formula, symmetry, method, remark, result
FeCo3, P-6m2, EAM (force field), -, cell volume V 44.74 Å³; number of formula units Z 1
Ba2Mn3O8, C2/m, r²SCAN+U, -, cell volume V (26 atoms) 353.6 Å³; volume per atom 13.60 Å³
Ga3Al2P3Sb2, Imm2, r²SCAN+D3(BJ), -, cell volume V 463.1 Å³; number of formula units Z 2; volume per atom 23.16 Å³
Ni2SnSb, R-3m, GGA-PBEsol, -, "cell volume V (hexagonal axes, 12 atoms) 207.3 Å³"
Cr, Im-3m, PET-MAD-S 1.6 (machine-learned potential), -, cell volume V 22.89 Å³; number of atoms in the cell 2; volume per atom 11.44 Å³
InBiSb2Se2Te4, Pm, PET-MAD-S 1.6+D3(BJ) (machine-learned potential), -, cell volume V 309.7 Å³; number of atoms in the cell 10
hexagonal tripotassium bismuthide, P6_3/mmc, GGA-PBEsol, -, cell volume V (8 atoms) 336.7 Å³; volume per atom 42.08 Å³
Fe2Ru3Al, P4/mmm, r²SCAN, -, cell volume V (Z = 1) 78.60 Å³
Zr2RuPtGe2, Pmc2_1, GGA-PBEsol, -, cell volume V (12 atoms) 199.2 Å³
Mn6SiGeC2, I-42m, r²SCAN, doubtful, cell volume V 230.0 Å³; number of formula units Z 2
HfPtBi, I4mm, SevenNet-0 (machine-learned potential), -, cell volume V (Z = 2) 138.6 Å³; volume per atom 23.10 Å³
Mg3HgZn2O6, P1, GGA-PBEsol, -, cell volume V 152.2 Å³; number of atoms in the cell 12
Ba3Pd3GaSi2Ge6, Fmm2, GGA-PBEsol, -, cell volume V (60 atoms) 1249 Å³; volume per atom 20.82 Å³
TaCo2Ni7, P4/nmm, r²SCAN, -, cell volume V 223.8 Å³; number of formula units Z 2
zinc(II) selenide, P6_3/mmc, optB88-vdW, -, cell volume V (Z = 2) 79.31 Å³
carbon dioxide, P6_222, PET-MAD-S 1.6 (machine-learned potential), -, cell volume V (Z = 3) 72.25 Å³